## Ag6Sn3Ge3Si4P12 (Cm)
r2SCAN with the gap of HSE06, with independent particles results
film extinction coefficient at 365 nm: 2.45
index of refraction of the film at 365 nm: 3.97

## CuHg₂AlTe₄ (I4̄2m, No. 121)
r2SCAN+rVV10 with the gap of HSE06, with independent particles results
film extinction coefficient at 365 nm: 1.28
index of refraction of the film at 365 nm: 2.95

## half-Heusler LiAlSi
r2SCAN with the gap of HSE06, with independent particles results
film extinction coefficient at 365 nm: 2.44
index of refraction of the film at 365 nm: 5.96